{"formula": "C6H4INO", "sg": "No. 4", "xc": "rVV10", "density ρ [g/cm3]": 2.391, "⟨d_NN⟩ [Å]": 1.240, "lattice parameter a [Å]": 7.812, "length of lattice vector b [Å]": 3.991, "unit-cell parameter c [Å]": 11.05, "conventional unit-cell parameter β [degrees]": 110.0}
{"formula": "P-4m2 InGaSb2(100) [zincblende (110)] on R-3m Sb2Te3(0001)", "xc": "r²SCAN+rVV10", "W_sep [J/m²]": 0.24, "minimum interfacial distance [Å]": 3.35}
{"formula": "DyCoGe", "sg": "No. 62", "xc": "r2SCAN meta-GGA", "E_form [eV/atom]": -0.7}
{"formula": "film of P-4m2 InGaAs2(001) [zincblende (100)] on F-43m InP(100), lattice match 2", "xc": "r²SCAN+rVV10 with dielectric-dependent hybrid r²SCAN band edges", "remark": "not checked against measurements", "valence band offset ΔE_v (positive if lower in InP) [eV]": 0.50, "conduction band offset ΔE_c (positive if lower in InP) [eV]": -0.45}